Calculated properties

According to r2SCAN+rVV10, KSiN2H (space group Cmce) has a unit cell volume of 483.2 Å³, a number of atoms in the cell of 40 and a volume per atom of 12.08 Å³. At the DFT (PBEsol) level, tetragonal Ga2BAs3 (space group I-4m2, no. 119) shows a unit cell volume of 233.0 Å³ and a number of atoms in the cell of 12. According to r2SCAN+rVV10, Sc2CCl2 (space group R3m) has a unit cell volume (hexagonal axes) of 273.0 Å³ and a number of atoms in the cell of 15. According to DFT (r2SCAN), corundum-type Ti2O3 (space group R-3c) has a unit cell volume (hexagonal axes) of 309.4 Å³, a number of atoms in the cell of 30 and a volume per atom of 10.31 Å³. According to DFT (PBEsol), CrMo2N3 (space group P-3m1) has a unit cell volume (Z = 2) of 110.2 Å³. At the Stillinger-Weber (force field) level, Cd4HgSeTe4 (space group Cm) shows a unit cell volume (20 atoms) of 652.0 Å³ and a volume per atom of 32.60 Å³. At the PET-OMAD-S (machine-learned potential) level, hexagonal Tl3Mg (space group P6_3/mmc, no. 194) shows a unit cell volume of 211.9 Å³, a number of atoms in the cell of 8 and a volume per atom of 26.48 Å³. At the r2SCAN+rVV10 level, rhombohedral Sn3Zn2O5 (space group R-3m, no. 166) shows a unit cell volume (hexagonal axes, Z = 3) of 392.9 Å³. At the PET-OMAD-S (machine-learned potential) level, tetragonal AgCd2AlSe4 (space group I-42m, no. 121) shows a unit cell volume (16 atoms) of 416.9 Å³ and a volume per atom of 26.06 Å³. At the MS1 level, tetragonal HfTa2Ru3 (space group P4/mmm, no. 123) shows a unit cell volume of 95.33 Å³, a number of formula units Z of 1 and a volume per atom of 15.89 Å³. According to optB88-vdW, clathrate-I Ba4Cu3Ge20 has a unit cell volume (54 atoms) of 1253 Å³. At the HSE06+D3 level, AlGa3Te3Se (space group Cm) shows a unit cell volume of 472.1 Å³, a number of formula units Z of 2 and a volume per atom of 29.50 Å³. According to DFT (r2SCAN), rhombohedral Zr4WN5 (space group R-3m, no. 166) has a unit cell volume (hexagonal axes, Z = 3) of 349.1 Å³ and a volume per atom of 11.64 Å³. At the hybrid DFT (HSE06) level, orthorhombic Ba3SiO (space group Imma, no. 74) shows a unit cell volume of 613.5 Å³ and a number of formula units Z of 4. At the DFT (r2SCAN) level, tetragonal AgGaSe2 (space group P-4m2, no. 115) shows a unit cell volume (4 atoms) of 99.32 Å³. At the DFT (r2SCAN) level, tetragonal Nb2CoB2 (space group P4/mbm, no. 127) shows a unit cell volume of 113.3 Å³, a number of formula units Z of 2 and a volume per atom of 11.33 Å³. At the r2SCAN+rVV10 level, V3Cr3Ge2 (space group R32) shows a unit cell volume (hexagonal axes, 24 atoms) of 295.7 Å³. According to DFT (r2SCAN), rhombohedral Sc5Ti2B8C2H2 (space group R-3m, no. 166) has a unit cell volume (hexagonal axes, Z = 3) of 564.3 Å³ and a volume per atom of 9.900 Å³. At the DFT (LDA) level, monoclinic TiMoH (space group Cm, no. 8) shows a unit cell volume (6 atoms) of 65.37 Å³. At the PET-OMAD-S (machine-learned potential) level, Si (space group Ia-3) shows a unit cell volume (16 atoms) of 287.4 Å³ and a volume per atom of 17.96 Å³. According to OFR2, cubic TiPdNiSi (space group F-43m, no. 216) has a unit cell volume (16 atoms) of 210.5 Å³ and a volume per atom of 13.16 Å³. According to DFT (LDA), chalcopyrite AgAlSe2 (space group I-42d) has a unit cell volume (Z = 4) of 380.6 Å³. At the r2SCAN+rVV10 level, MgCd5As4 (space group I41/a) shows a unit cell volume of 4013 Å³ and a number of formula units Z of 16. At the B3LYP level, rhombohedral HgBe3S3Se (space group R3m, no. 160) shows a unit cell volume (hexagonal axes) of 436.4 Å³ and a number of formula units Z of 3. At the r2SCAN+rVV10 level, rhombohedral Rb4Tl3AgBr8 (space group R-3m, no. 166) shows a unit cell volume (hexagonal axes, Z = 3) of 1734 Å³. According to PBE+D3(BJ), Zr3Se2S4 (space group P-1) has a unit cell volume (Z = 1) of 204.9 Å³. At the vdW-DF2 level, tetragonal Ba4PbTe5 (space group I4/mmm, no. 139) shows a unit cell volume of 909.0 Å³, a number of formula units Z of 2 and a volume per atom of 45.45 Å³. According to hybrid DFT (HSE06), tetragonal Sr2Ca2Sb2S (space group I4/mmm, no. 139) has a unit cell volume of 462.3 Å³ and a number of atoms in the cell of 14. According to hybrid DFT (HSE06), orthorhombic MgBAsO4 (space group Pnma, no. 62) has a unit cell volume (28 atoms) of 350.6 Å³. According to DFT (r2SCAN), triclinic Pd4Au2Sn (space group P1, no. 1) has a unit cell volume of 229.6 Å³, a number of atoms in the cell of 14 and a volume per atom of 16.40 Å³. According to DFT (r2SCAN), orthorhombic Ti5Pd6Al (space group Cmmm, no. 65) has a unit cell volume of 367.2 Å³, a number of formula units Z of 2 and a volume per atom of 15.30 Å³. According to r2SCAN+rVV10, WOI3 (space group C2/m) has a unit cell volume of 596.4 Å³ and a number of formula units Z of 4.